Sr2Pd4SnSb3 (P-4m2) | DFT-r2SCAN | Sb 5s electron count per atom (filled states) 1.6 | occupied Sb 5s band center relative to the Fermi level -9.77 eV | Sb 5p electron count per atom (filled states) 3.7 | occupied Sb 5p band center relative to the Fermi level -3.25 eV
CaNiCN (#129) | DFT-r2SCAN | volume-specific absorption cross-section σ_abs/V of a small sphere in H₂O (400–700 nm) 20 μm²/μm³ | volume-specific absorption cross-section σ_abs/V of a small sphere in H₂O (700–1350 nm) 12 μm²/μm³
orthorhombic NbO(PO4) (Pnma) | DFT-r2SCAN | bulk modulus K 150 GPa
Co2Ag (I4/mmm) | DFT (LDA) (remark: doubtful: it includes the strain energy of another functional's geometry) | formation energy per atom 0.29 eV per atom
CdHgZn2S4 (P3m1) | TASK | CBM effective mass 0.22 m0
Hf4MnIr2 (#166) | DFT-r2SCAN (remark: metallic, and in good metals electrons carry most of the heat) | K/μ 2.46 | v_l 4.31 km/s | transverse wave speed c_T 2.22 km/s | average sound velocity 2.48 km/s | Debye temperature T_D 278 K | theoretical minimum κ_L 0.69 W m⁻¹ K⁻¹
Lu3Cu3SeS5 (#157), under +1.5% shear between [1-100] and [11-20] | DFT-r2SCAN | calculated smallest direct gap 2.184 eV
Na3PaSn2S6 (#12) | DFT-r2SCAN | rms displacement of Na along the a axis at 298 K 0.167 Å | √⟨u_b²⟩ of Na at 298 K 0.158 Å | rms displacement of Na along c at 298 K 0.155 Å | rms displacement of Pa along the a axis at 298 K 0.081 Å | √⟨u_b²⟩ of Pa at 298 K 0.082 Å | rms displacement of Pa along c at 298 K 0.099 Å
Ni(001)/In2O3(110) (bixbyite type) stack | r2SCAN+rVV10 (remark: this method failed a lab check: a work of adhesion's change between two substrates) | separation work 2.22 J/m^2 | adhesion energy W_ad (capped at twice the metal's surface energy) 2.22 J/m^2 | equilibrium wetting angle θ_eq 104 deg
Ti2AuC MAX phase | DFT-PBEsol | crystallographic density D_x 9.37 g/cm3 | E_compound − E_competing phases 40 meV/atom | DOS at E_F 0.89 per eV per atom
SrCr3Ga5 (#129) | DFT-r2SCAN | volume per atom 17.9 A^3/atom
Ca2MgIr4Ge3 (#115), 193Ir Mössbauer parameters | DFT-r2SCAN | average isomer shift relative to Ir metal 0.33 mm/s
ZrRuCoIn (#216) | DFT-r2SCAN (remark: without LO-TO splitting) | top zone-centre optical mode 210 cm-1
CoRhIr2 (I4/mmm) | DFT-r2SCAN | Im ε_inter at ħω = 0.5 eV 117 | Im ε_inter at ħω = 0.75 eV 96 | Im ε_inter at ħω = 1 eV 76 | Im ε_inter at ħω = 1.25 eV 69 | Im ε_inter at ħω = 1.5 eV 59 | Im ε_inter at ħω = 2 eV 44
NaLiSnF6 (#163) | DFT-r2SCAN | m_e* (∥ ab) 0.75 m0 | electron effective mass along c 0.80 m0
LiYSSe (R3m) | DFT-r2SCAN | lowest ω_opt(Γ) (< 0 if imaginary) 131.1 cm-1 | average ε_∞ 5.690 | static refractive index n(0) averaged over directions 2.385 | birefringence n_∥ − n_⊥ relative to the optic axis -0.219
Ca2CoAuN (#123) | DFT-r2SCAN | bulk modulus K 83 GPa
BeCN2 (I-4m2), electrons | r2SCAN + spin-orbit coupling | thermopower S with 1e+18 carriers/cm³ at 300 K -558 μV K⁻¹ | thermopower S with 1e+19 carriers/cm³ at 300 K -361 μV K⁻¹ | thermopower S with 1e+20 carriers/cm³ at 300 K -175 μV K⁻¹ | thermopower S with 1e+21 carriers/cm³ at 300 K -55 μV K⁻¹
MnCo2Zn (#123) | DFT-r2SCAN (remark: metallic, and in good metals electrons carry most of the heat) | K/μ 1.56 | v_l 5.62 km/s | transverse wave speed c_T 3.30 km/s | average sound velocity 3.66 km/s | Debye temperature T_D 481 K | theoretical minimum κ_L 1.3 W m⁻¹ K⁻¹
BaSrPb2Te4 (#10) | DFT-r2SCAN | formation energy per atom -1.26 eV per atom
Ti5Mn7 (#164) | DFT-r2SCAN | crystallographic density D_x 6.02 g/cm3 | cohesive energy of the solid 3.93 eV per atom | DOS at E_F 0.65 per eV per atom
La3CuO6 (#10), one copper and one lanthanum atom with their lattice sites swapped, charge: 0 | DFT-r2SCAN (remark: ends as another defect, in which an exchanged atom lies far from the site that it was given) | energy required to interchange two atoms on nearby lattice sites 0.94 eV
Ba2SrRhO6 (#12) | DFT-r2SCAN | effective hole mass along a direction 5° from the a axis 5.5 m0 | m_h* along b 9.9 m0 | m* of holes at 5° from the normal to (001) 13 m0
BaZnCl4 (#60), negative charge carriers (e⁻) | r2SCAN + spin-orbit coupling | thermopower S with 1e+18 carriers/cm³ at 300 K -408 μV K⁻¹ | thermopower S with 1e+19 carriers/cm³ at 300 K -218 μV K⁻¹ | thermopower S with 1e+20 carriers/cm³ at 300 K -77 μV K⁻¹ | thermopower S with 1e+21 carriers/cm³ at 300 K -54 μV K⁻¹